When Ge (germanium) is calculated with r2SCAN, the cell volume V is 182.8 Å³ and the number of atoms in the cell is 8. When CaRh2P2 in I4/mmm is calculated with r2SCAN, the unit cell volume (Z = 2) is 155.6 Å³ and the volume per atom is 15.56 Å³.